DFT results

Within DFT-r2SCAN, Ti10V2Mo4N15 (I4/mmm) is found to have a volume of the conventional unit cell of 602.6 Å³, a number of formula units Z of 2 and a volume per atom of 9.720 Å³.

Within DFT-r2SCAN, AgHg2GaSe2S2 (Fmm2) is found to have a volume of the conventional unit cell of 812.2 Å³, a number of formula units Z of 4 and a volume per atom of 25.38 Å³.

Ta2Re2S6TeSe (Cm) was studied in r2SCAN+D3(BJ), where its cell volume (24 atoms) equals 479.3 Å³.

Within DFT (LDA), VPO5 (P4/nmm) (remark: doubtful: it relaxed to a cell whose proportions differ from the given one's by over 8%) is found to have a unit cell volume of 152.6 Å³, a number of formula units Z of 2 and a volume per atom of 10.90 Å³.

NdPt3 (Pm-3m) was studied in DFT-PBEsol, where its unit cell volume (4 atoms) equals 69.12 Å³.

Within DFT-r2SCAN, AuAl (Cmmm) is found to have a unit cell volume (4 atoms) of 67.86 Å³.

Al5PAs4 (I-4m2) was studied in DFT-PBEsol, where its unit cell volume (20 atoms) equals 448.1 Å³.

Within BLYP, CsCuS6 (P-1) (remark: it relaxed far from the starting structure) is found to have a unit cell volume (32 atoms) of 1576 Å³.

Within DFT-r2SCAN, La8LuSc7SbAsSe12S8Br2 (P1) is found to have a volume of the conventional unit cell of 1020 Å³ and a number of atoms in the cell of 40.

Ba2Cu2BiSb (P-4m2) was studied in DFT-r2SCAN, where its cell volume V equals 360.8 Å³, its number of formula units Z equals 2 and its volume per atom equals 30.07 Å³.

BSi2As (I-42d) was studied in optB86b-vdW, where its volume of the unit cell (Z = 4) equals 263.0 Å³.

Within r2SCAN+rVV10, AlPSe3 (C2/m) is found to have a unit-cell volume of 514.4 Å³ and a number of atoms in the cell of 20.